r²SCAN+rVV10 run on AsTeSe3 (P21/m, #11) (remark: has imaginary modes; without LO-TO splitting) finished: ω_max(Γ) = 238 cm-1
r²SCAN+rVV10 run on AgSeS2O8 (C2/m, #12) (remark: has imaginary modes; without LO-TO splitting) finished: ω_max(Γ) = 1326 cm-1
PBEsol run on Ti-Ni-Al compound Ti2NiAl3 (P3m1, #156) (remark: without LO-TO splitting) finished: ω_max(Γ) = 340 cm-1
r²SCAN run on Y3O2F5 (Pnma, #62) (remark: without LO-TO splitting) finished: ω_max(Γ) = 593 cm-1
PBEsol run on Y2TiMoO8 (I-4) (remark: without LO-TO splitting) finished: ω_max(Γ) = 862 cm-1
r²SCAN+rVV10 run on BaAg2SiTe2Se2 (C2) (remark: without LO-TO splitting) finished: ω_max(Γ) = 415 cm-1
r²SCAN+U run on barium vanadium oxide (BaV3O8) (P21/m, #11) (remark: without LO-TO splitting) finished: ω_max(Γ) = 1014 cm-1
PET-OMAD-S (machine-learned potential) run on Ti-Ir compound Ti5Ir (Cmmm, #65) (remark: without LO-TO splitting) finished: ω_max(Γ) = 270 cm-1
r²SCAN run on Cu2O3 (copper sesquioxide) (Fdd2, #43) (remark: without LO-TO splitting) finished: ω_max(Γ) = 644 cm-1
r²SCAN+U run on FeGaSbO6 (C2/c) (remark: without LO-TO splitting) finished: ω_max(Γ) = 732 cm-1
PET-MAD-S 1.6 (machine-learned potential) run on LiAlI4 (I-4), -0.5% biaxial strain in the (100) plane (remark: without LO-TO splitting) finished: ω_max(Γ) = 335 cm-1
r²SCAN run on strontium rhodium germanide (SrRhGe3) (I4mm, #107), under 10 GPa pressure (remark: without LO-TO splitting) finished: ω_max(Γ) = 277 cm-1